compound  symmetry  theory  result
barium nickel germanide BaNi2Ge2  No. 139  r²SCAN  unit-cell volume 203.1 Å³; number of atoms in the cell 10; volume per atom 20.31 Å³
Pb3STe2  No. 164  PET-MAD-S 1.6 (machine-learned potential)  unit-cell volume 192.9 Å³; number of formula units Z 1
WMoNb2Ta2P6  No. 38  PBE  unit-cell volume 373.2 Å³; number of formula units Z 2; volume per atom 15.55 Å³
Zr2W2S7Se  No. 156  r2SCAN+D3(BJ)  unit-cell volume (12 atoms) 244.3 Å³; volume per atom 20.36 Å³
Al2PSb  F-43m  SevenNet-0 (machine-learned potential)  unit-cell volume (64 atoms) 1589 Å³; volume per atom 24.82 Å³
lanthanum tin arsenide La8Sn5As  No. 82  r²SCAN  unit-cell volume (Z = 2) 926.0 Å³
Cd3BeS2Se2  No. 156  PET-OMAD-S (machine-learned potential)  unit-cell volume (8 atoms) 188.5 Å³
Sc4C2TeSe  No. 187  r²SCAN  unit-cell volume (8 atoms) 138.2 Å³; volume per atom 17.28 Å³
lithium lanthanum nickel oxide LiLa4NiO8  No. 65  HSE06  unit-cell volume 359.5 Å³; number of formula units Z 2
Gd3NaAs2S2  No. 166  r2SCAN+rVV10  unit-cell volume (hexagonal axes) 586.1 Å³; number of atoms in the cell 24
In5Si2  P-3m1  r²SCAN  unit-cell volume (Z = 1) 182.8 Å³
intermetallic TiNbGa6  No. 123  LDA  unit-cell volume 119.0 Å³; number of atoms in the cell 8
scandium molybdenum tin germanide Sc4Mo4Sn3Ge  No. 107  PBEsol  unit-cell volume 458.1 Å³; number of atoms in the cell 24
hafnium nickel boride HfNi3B4  No. 176  PBE  unit-cell volume 150.1 Å³; number of atoms in the cell 16; volume per atom 9.380 Å³
TiNbRu4Al2  R-3m  PBE  unit-cell volume (hexagonal axes) 346.8 Å³; number of formula units Z 3; volume per atom 14.45 Å³
HfTa4  C2/m  rev-vdW-DF2  unit-cell volume 186.8 Å³; number of atoms in the cell 10